DFT results

cubic Cr (space group Im-3m) | PBEsol+DMFT | electronic heat capacity coefficient γ: 1.867 mJ/(mol K²); vs observed: Sommerfeld coefficient = 1.4 mJ/(mol K²) (bcc)